Calculated properties

formula, space group, functional, result
orthorhombic Al1 Cu1 Ni1, No. 44, DFT (LDA), volume of the conventional unit cell 67.97 Å³; number of formula units Z 2; volume per atom 11.33 Å³
tetragonal Al2 As1 In2 Sb3, No. 115, DFT (r2SCAN), volume of the conventional unit cell (8 atoms) 244.5 Å³